Q: What does r2SCAN+rVV10 shifted to the HSE06 gap give for Tb<sub>2</sub>Te<sub>3</sub> (Fddd)?
A: The refractive index at long wavelengths is 2.93, the electronic permittivity is 8.61, the refractive index at 589 nm is 3.91, the birefringence at long wavelengths is 0.010, the birefringence at 589 nm is 0.138 and the onset of direct absorption at 1 per μm is 1.96 eV.